Calculated properties

crystal & space group & method & result \\
\hline
CuIn2Se3I & Cm & r2SCAN meta-GGA & magnetic moment per formula unit 0.00 μB \\
zinc sulphate & C2221, #20 & DFT (PBE) & net moment 0.00 μB/formula unit \\
AuTeI & P21/c, #14 & r²SCAN+rVV10 & total spin moment 0.00 μB per formula unit \\
BaMnSn & P4/nmm & rVV10 & net magnetic moment 0.00 μB/formula unit \\
Ba2PuTiO6 & Fm-3m, #225 & r2SCAN meta-GGA & magnetic moment 0.00 μB per formula unit \\
Sc2Ru & I4/mmm, #139 & DFT (PBE) & total spin moment 0.00 μB/formula unit \\
Zn2(BF4)As & P212121, #19 & r2SCAN meta-GGA & total magnetic moment per formula unit 0.00 μB \\
Al2Si2O7 & C2/c, #15 & HSE06 hybrid DFT & total magnetic moment 0.00 μB/formula unit \\